Computed values

Within WC, trigonal BaCa₂MgSi₂O₈ (P3̄m1, #164) is found to have a calculated minimum vertical band gap of 4.803 eV. Within GGA-PBEsol, ZrGeO4 (C2/m) (on the lattice of TiGeO4) is found to have a calculated minimum vertical band gap of 3.934 eV. monoclinic ScGaCl₆ (C2, #5) was studied in TM, where its calculated minimum vertical band gap equals 3.581 eV. Within DD-RSH-CAM+SOC, In2HfBr6 (C2/m) is found to have a calculated minimum vertical band gap of 4.342 eV. monoclinic Sr₂Ca₄TeSe₅ (C2, #5) (under +1.12% shear between [100] and [010]) was studied in evGW0@r2SCAN, where its calculated minimum vertical band gap equals 4.331 eV. Within HSE, monoclinic CaZn₂PCl₃ (Pm, #6) (same cell size and shape as CaZn₂PBr₃) is found to have a calculated minimum vertical band gap of 3.067 eV. Within GW (G0W0@PBE), trigonal Ca₂AsI (P3m1, #156) is found to have a calculated minimum vertical band gap of 2.970 eV. tetragonal CsMgSb (P4/nmm, #129) was studied in HSE, where its calculated minimum vertical band gap equals 1.415 eV.